Computed values

trigonal SrGeIrO6 (#163), for T = 600 K by DFT (r2SCAN) -> frequency below which heat is carried (50%) 65 cm-1, frequency below which heat is carried (90%) 148 cm-1
tetragonal Nb3B2 (#127) by optB88-vdW (remark: doubtful: it includes the strain energy of another functional's geometry) -> formation energy -0.65 eV/atom
orthorhombic Y4CS3 (#65) by DFT (r2SCAN) -> interband ε2 (0.5 eV) 56, interband ε2 (0.75 eV) 14, interband ε2 (1 eV) 6.2, interband ε2 (1.25 eV) 7.0, interband ε2 (1.5 eV) 5.3, interband ε2 (2 eV) 2.7
monoclinic V10Mn(1 0 0) surface (#12), 13.7 Å thick film by OFR2 -> density of states within about 0.2 eV of the Fermi level 1.377 states/eV per atom
hexagonal Ca3NiIn3Sn2 (#189) by DFT (r2SCAN) -> nearest neighbours (Ni–In) 2.83 Å, nearest neighbours (In–Sn) 3.00 Å, nearest neighbours (Ca–Ni) 3.04 Å
Ag3Ga6Al (P-3m1) by DFT (r2SCAN) -> formation energy 0.06 eV/atom
orthorhombic Sc5SbTe4 (#71) by r2SCAN+rVV10 -> permittivity at 633 nm (ε1) 3.3, permittivity at 633 nm (ε2) 5.3
monoclinic FeSbSe(0 1 0) surface (#14), 12.1 Å thick film by r2SCAN+rVV10 -> surface electron affinity 4.65 eV